Calculated properties

beta-trilithium tantalate (C2/c), lithium-on-tantalum antisite defect by HSE06 hybrid DFT -> (+3/+2) thermodynamic transition level above the valence band edge 0.41 eV, (+3/+2) thermodynamic transition level below the conduction band edge 5.80 eV, (-1/-2) thermodynamic transition level above the valence band edge 2.59 eV, (-1/-2) thermodynamic transition level below the conduction band edge 3.62 eV, (-2/-4) thermodynamic transition level above the valence band edge 3.10 eV, (-2/-4) thermodynamic transition level below the conduction band edge 3.11 eV
SrTiO$_{3}$ glass, electrons trapped by the film itself, site-averaged by HSE06 hybrid DFT (remark: this method failed its lab check; a learned potential made the glass) -> (0/-1) thermodynamic transition level above the valence band edge 4.03 eV, (0/-1) thermodynamic transition level below the conduction band edge 0.77 eV, (0/-2) thermodynamic transition level above the valence band edge 4.56 eV, (0/-2) thermodynamic transition level below the conduction band edge 0.25 eV
4H-SiC (P63mc), Cl on C's site next to a vacancy of C by HSE06 hybrid DFT (remark: Cl_C–v_C(0) has rearranged away from the named sites; Cl_C–v_C(-1) has rearranged away from the named sites) -> (0/-1) thermodynamic transition level above the valence band edge 2.90 eV, (0/-1) thermodynamic transition level below the conduction band edge 0.24 eV
Al$_{2}$Cu$_{2}$S$_{3}$Se (C2), copper-site neodymium by HSE06 hybrid DFT (remark: 4f levels left out) -> (+2/+1) thermodynamic transition level above the valence band edge 1.50 eV, (+2/+1) thermodynamic transition level below the conduction band edge 1.35 eV, (+1/0) thermodynamic transition level above the valence band edge 1.82 eV, (+1/0) thermodynamic transition level below the conduction band edge 1.03 eV, (0/-1) thermodynamic transition level above the valence band edge 2.72 eV, (0/-1) thermodynamic transition level below the conduction band edge 0.13 eV
CuLaSe$_{2}$ (P2$_{1}$/c), native copper interstitial by r2SCAN with HSE06 band edges -> (+1/-1) thermodynamic transition level above the valence band edge 1.61 eV, (+1/-1) thermodynamic transition level below the conduction band edge 0.12 eV
zincblende Si$_{0.5}$Ge$_{0.5}$, silicon-site phosphorus next to a hydrogen interstitial, ordered alloy by HSE06 hybrid DFT (remark: P_Si–H_i(+2) can rearrange into a lower defect) -> (+2/0) thermodynamic transition level above the valence band edge 0.11 eV, (+2/0) thermodynamic transition level below the conduction band edge 0.99 eV
Al$_{14}$Mg$_{3}$O$_{24}$ (Cm), hydrogen interstitial by r2SCAN with HSE06 band edges (remark: further charges may be stable) -> (+1/-1) thermodynamic transition level above the valence band edge 4.77 eV, (+1/-1) thermodynamic transition level below the conduction band edge 1.67 eV
zincblende zinc monosulfide (F$\bar{4}$3m), sulfur-site silicon by HSE06 hybrid DFT -> (+4/+3) thermodynamic transition level above the valence band edge 0.71 eV, (+4/+3) thermodynamic transition level below the conduction band edge 2.66 eV, (+1/0) thermodynamic transition level above the valence band edge 1.18 eV, (+1/0) thermodynamic transition level below the conduction band edge 2.19 eV, (0/-1) thermodynamic transition level above the valence band edge 1.82 eV, (0/-1) thermodynamic transition level below the conduction band edge 1.55 eV
CsH$_{5}$N$_{2}$ (Pnma), nitrogen-site oxygen, on the 4c site with fractional coordinates (0.49, 0.25, 0.74) by r2SCAN with HSE06 band edges -> (+1/-1) thermodynamic transition level above the valence band edge 3.20 eV, (+1/-1) thermodynamic transition level below the conduction band edge 0.72 eV
NaLiB2N2H10 (P-1), S on N's site, site 2i at 0.11 0.76 0.14 by r2SCAN with HSE06 band edges -> (+1/-1) thermodynamic transition level above the valence band edge 3.81 eV, (+1/-1) thermodynamic transition level below the conduction band edge 1.75 eV
LiCa2C3H (P4/mbm), B on C's site, site 2d at 0 0.5 0 by r2SCAN with HSE06 band edges (remark: further charges may be stable) -> (0/-1) thermodynamic transition level above the valence band edge 0.10 eV, (0/-1) thermodynamic transition level below the conduction band edge 1.90 eV
AgBiP$_{2}$Se$_{6}$ (R$\bar{3}$), selenium-site fluorine, 18f site, fractional coordinates 0.0, 0.37, 0.63 by r2SCAN+rVV10 with HSE06 band edges -> (+1/-1) thermodynamic transition level above the valence band edge 0.87 eV, (+1/-1) thermodynamic transition level below the conduction band edge 1.17 eV